DFT results

According to DFT (r2SCAN), tetragonal Bi2O2Se (I4/mmm, #139) (remark: no self-trapped carrier was found) has an electron self-trapping energy of 0.00 eV and a self-trapping energy of an electron on a metal or metalloid of 0.00 eV.